Simulation summary

Compound & Space group & System & Functional & Remark & Result \\
\hline
Na3SiSe4 & P2_1/c, monoclinic & interstitial H, at the allowed chemical potentials that minimize its formation energy & r2SCAN+rVV10 with HSE06 band edges & - & defect formation energy of the +1 charge state for EF at the valence band edge 0.19 eV; defect formation energy of the 0 charge state for EF at the valence band edge 1.04 eV; defect formation energy of the -1 charge state for EF at the valence band edge 2.17 eV \\
ScBiSr2O6 & R-3, rhombohedral & - & DFT (r2SCAN) & - & electron band mass 0.66 m0 \\
ordered AmAs0.25P0.75 & Pm-3m, cubic & - & DFT (r2SCAN) & - & enthalpy of formation -1.34 eV/atom \\
C12H14N2O & P-1 & - & r2SCAN+rVV10 & - & Vzz at the O nucleus -16.9 ×10²¹ V/m²; O quadrupolar asymmetry parameter ηQ 0.25; magnitude of CQ(O) 10.4 MHz; highest-frequency O NQR line 3.10 MHz \\
Ga7AgBa2 & P-4m2, tetragonal & - & DFT (r2SCAN) & - & interband contribution to ε2 at 0.5 eV 63; interband contribution to ε2 at 0.75 eV 42; interband contribution to ε2 at 1 eV 27; interband contribution to ε2 at 1.25 eV 22; interband contribution to ε2 at 1.5 eV 22; interband contribution to ε2 at 2 eV 26 \\
C4H4Mn3O10P2 & P-1, triclinic & - & r2SCAN+U+rVV10 & - & Mn 3d orbital occupancy per atom 5.2; centroid of the occupied Mn 3d PDOS (E_VBM = 0) -2.28 eV; H 1s orbital occupancy per atom 0.6; centroid of the occupied H 1s PDOS (E_VBM = 0) -5.84 eV; C 2p orbital occupancy per atom 2.5; centroid of the occupied C 2p PDOS (E_VBM = 0) -5.91 eV \\
KLaFe(CN)6 & P-31c & - & hybrid DFT (HSE06) & - & computed Eg 5.15 eV \\
InMn2AgTe4 & I-42m, tetragonal & (001)-plane biaxial strain: +0.75% & hybrid DFT (HSE06) & - & strain perpendicular to the (001) plane -1.039 % \\
In3TlBr8 & C2/m, monoclinic & - & r2SCAN+rVV10 & - & electron band mass 0.96 m0 \\
S4I2O15 & P1, triclinic & n-type conduction & HSE06 + SOC & - & S (300 K, doping 1e+18 cm⁻³) -690 uV/K; S (300 K, doping 1e+19 cm⁻³) -492 uV/K; S (300 K, doping 1e+20 cm⁻³) -292 uV/K; S (300 K, doping 1e+21 cm⁻³) -77 uV/K \\
MgLiFrPo2 & I-4m2, tetragonal & - & r2SCAN+rVV10 & - & E_above_hull 0.0 meV/atom; ρ_calc 6.19 g/cm3; energy of formation including the spin-orbit interaction -0.960 eV/atom \\
CrInSe3 & Cmc2_1, orthorhombic & - & r2SCAN+rVV10 & - & E_above_hull 33 meV/atom; cohesive energy 3.62 eV/atom; ρ_calc 5.65 g/cm3 \\
TiTaP3O12 & R3c, rhombohedral & hole-type charge carriers & r2SCAN + SOC & The holes are so heavy that they may hop rather than move in bands, which the calculation assumes & S (900 K, doping 1e+18 cm⁻³) 822 uV/K; S (900 K, doping 1e+19 cm⁻³) 624 uV/K; S (900 K, doping 1e+20 cm⁻³) 425 uV/K; S (900 K, doping 1e+21 cm⁻³) 228 uV/K \\
La4Sb3Te & I4/mmm, tetragonal & 121Sb Mössbauer resonance & r2SCAN+rVV10 & - & average isomer shift relative to InSb 1.11 mm/s \\
ScCsS2 & P6_3/mmc, hexagonal & - & DFT (PBEsol) & - & average volume per atom 24.9 Å³/atom \\
P4/nmm SrTiN2(001) on I41/amd TaBO4(110) & - & - & r2SCAN+rVV10 & - & separation work 0.64 J m-2; closest atomic contact across the interface 2.65 Å; interfacial dipole -2.61 eV \\